Computed values

| formula | symmetry | case | functional | remark | result |
|---|---|---|---|---|---|
| hexagonal YZrNi8B2 | #191 | - | r2SCAN meta-GGA | - | compression modulus 189 GPa |
| InV3O9 | C2/c | (100) surface | r2SCAN meta-GGA | - | surface energy 0.77 J/m² |
| orthorhombic Ni2Si (dinickel silicide) | #63 | - | r2SCAN meta-GGA | - | average Bader charge of Ni -0.22 e; average Bader charge of Si 0.45 e |
| rhombohedral Ba3YRhO6 | #167 | for T = 600 K | r2SCAN meta-GGA | - | lattice thermal conductivity along the a axis within a single 100 nm grain 1.9 W/mK; b-axis lattice thermal conductivity of a single 100 nm grain 1.9 W/mK; lattice thermal conductivity along the c axis within a single 100 nm grain 3.8 W/mK |
| monoclinic Li3Mn2TaS6 | #12 | - | r2SCAN meta-GGA | - | hole mass 9° off the bc-plane normal 0.45 m_0; effective mass of holes in the b direction 0.58 m_0; m_h at 9° to [001] 0.97 m_0 |
| tetragonal SmSF | #129 | for T = 300 K | r2SCAN meta-GGA | - | cubic anharmonicity of the forces at classical thermal amplitudes as a percentage of the harmonic term 14; 100 × τ_4ph⁻¹/τ_total⁻¹ for heat-carrying modes 5; percentage contribution of tunneling to thermal conductivity 3 |
| rhombohedral NdB3C3 | #167 | - | r2SCAN meta-GGA | - | calculated density 4.14 g/cm^3; DOS at E_F 0.157 per eV per atom |
| Co0.66B0.34 amorphous alloy | - | - | r2SCAN meta-GGA | a learned potential made the glass | mass density (ρ) 7.96 g/cm^3 |
| monoclinic C12H12Cl4N2O4 | #15 | - | r2SCAN+rVV10 | - | E_above_hull 303 meV/atom; cohesive energy E_c 4.63 eV per atom; calculated density 1.81 g/cm^3 |
| Ag8OF6 | R-3 | - | r2SCAN meta-GGA | - | Drude plasma frequency 0.52 eV; square root of the mean-square Fermi velocity 1.56 ×10⁵ m/s; ρ·λ 377 ×10⁻¹⁶ Ω m²; smallest intraband plasma frequency 0.51 eV; ħω_p (max) 0.52 eV; ρλ product along the best axis 368 ×10⁻¹⁶ Ω m² |
| Na2VO2(PO4) | P21/c | - | r2SCAN meta-GGA | - | electron effective mass along the b axis 19 m_0; effective mass m_n* for electrons 6° away from the c axis 40 m_0 |
| cubic ordered GaAs0.75P0.25 | #215 | V_As, under the most favorable growth conditions for the defect | r2SCAN with HSE06 band edges | - | defect formation energy of the +3 charge state for E_F at the valence band edge 2.22 eV; defect formation energy of the +2 charge state for E_F at the valence band edge 2.37 eV; defect formation energy of the +1 charge state for E_F at the valence band edge 2.24 eV; defect formation energy of the 0 charge state for E_F at the valence band edge 3.15 eV; defect formation energy of the -1 charge state for E_F at the valence band edge 3.64 eV; defect formation energy of the -2 charge state for E_F at the valence band edge 5.21 eV |